Ce4Si3S12 in R3c, No. 161, (11-20) face
functional: DFT (r2SCAN)
r2SCAN E_ads(H2, molecular): -0.15 eV

LiNiAu6 in Fm-3m, No. 225, (111) face
functional: DFT (r2SCAN)
r2SCAN E_ads(H2, molecular): -0.43 eV

Y6AuTe5 in P-3m1, No. 164, (01-14) face
functional: DFT (r2SCAN)
r2SCAN E_ads(H2, molecular): -0.17 eV